Simulation summary

Compound, Symmetry, Functional, Result
Hg2SbI2, P-1, r²SCAN+D3(BJ)-ATM, unit cell volume 365.4 Å³; number of formula units Z 2
hcp Hf, -, rev-vdW-DF2, unit cell volume 43.76 Å³; number of atoms in the cell 2